We ran r2SCAN meta-GGA on a crystalline TiWC₂ gate electrode on HfSiO₄, interfacial oxygen 2 nm⁻² (remark: a learned potential made the glass; this method failed its lab check) and found that its effective gate work function φ_m,eff is 5.471 eV.
When a crystalline W₃ZrN₄ gate electrode on Al₂O₃, interfacial oxygen 4.5 nm⁻² is calculated with r2SCAN meta-GGA (remark: a learned potential made the glass; this method failed its lab check), the effective gate work function φ_m,eff is 5.018 eV.
We ran r2SCAN meta-GGA on a crystalline Ta₃Al gate electrode on Al₂O₃, interfacial oxygen 4.5 nm⁻² (remark: a learned potential made the glass; this method failed its lab check) and found that its effective gate work function φ_m,eff is 3.832 eV.
When crystalline NbScN2 on amorphous ZrO2 with 7 O/nm² between them is calculated with r2SCAN meta-GGA (remark: a learned potential made the glass; this method failed its lab check), the effective gate work function φ_m,eff is 4.626 eV.
When CaLa on amorphous HfO2 is calculated with r2SCAN meta-GGA (remark: a learned potential made the glass; this method failed a lab check: effective work function on HfO₂), the effective gate work function φ_m,eff is 3.30 eV.